Calculated properties

crystal; space group; theory; calculated height of the onset of absorption above the band gap [eV]; birefringence at 589 nm; refractive index at 589 nm
Ga8O5(BO4)(BO3)3; #8; an independent-particle absorption spectrum (r²SCAN, shifted to HSE06's gap); 1.05; 0.043; 1.70
Mo2TeSe3; #156; an independent-particle absorption spectrum (r²SCAN, shifted to HSE06's gap); 0.58; 1.025; 4.49
Cu4Ge2HI4Br; #156; an independent-particle absorption spectrum (r²SCAN, shifted to HSE06's gap); 0.70; 0.068; 2.54